## tetragonal AgAuIn2S4 [I-4, tetragonal]
HSE06 results
cell volume (16 atoms): 392.0 Å³

## tetragonal MgPtGa3 [I4mm, tetragonal]
PBEsol results
conventional cell volume (10 atoms): 175.2 Å³
volume per atom: 17.52 Å³

## monoclinic rubidium tetrabromoaurate(III) [P21/c, monoclinic]
PET-OMat-S (machine-learned potential) results
cell volume V (Z = 2): 451.3 Å³

## trigonal CoPtNiSi6 [P3m1, trigonal]
r2SCAN results
unit cell volume (Z = 1): 123.6 Å³

## trigonal CsKTeSe [P3m1, trigonal]
PET-OMat-S (machine-learned potential) results
volume of the unit cell: 184.0 Å³
number of formula units Z: 1
volume per atom: 46.00 Å³

## rhombohedral NbBSi2 [R3m, rhombohedral]
PBEsol results
volume of the conventional unit cell (hexagonal axes): 163.6 Å³
number of atoms in the cell: 12
volume per atom: 13.63 Å³

## hexagonal elemental rhodium [P63/mmc, hexagonal]
r2SCAN results
volume of the conventional unit cell (4 atoms): 54.96 Å³

## tetragonal Sr3Cu2Sc2O5S2 [I4/mmm, tetragonal]
PBE0 results
unit cell volume (Z = 2): 430.4 Å³

## cubic Zn3HgS4 [P-43m, cubic]
Stillinger-Weber (force field) results
volume of the conventional unit cell: 169.3 Å³
number of formula units Z: 1
volume per atom: 21.16 Å³

## MgZrCuAu [F-43m]
r2SCAN results
unit-cell volume (16 atoms): 278.9 Å³

## monoclinic In6P4SbAs [Cm, monoclinic]
Hartree-Fock results
unit cell volume (24 atoms): 687.5 Å³
volume per atom: 28.65 Å³

## C3S2 [Cmce]
r²SCAN+rVV10 results
volume of the conventional unit cell (20 atoms): 409.8 Å³

## monoclinic Co3(PO4)4 [P21/c, monoclinic]
r²SCAN+U results
unit-cell volume (46 atoms): 601.2 Å³

## TaWRu4Pt2 [I4/mmm]
PBEsol results
volume of the unit cell: 229.6 Å³
number of formula units Z: 2

## tetragonal HfSnO4 [I41/amd, tetragonal]
r2SCAN results
unit cell volume: 309.7 Å³
number of formula units Z: 4

## tetragonal LaPd4In2 [I4/mmm, tetragonal]
vdW-DF2 results
unit-cell volume (Z = 2): 305.2 Å³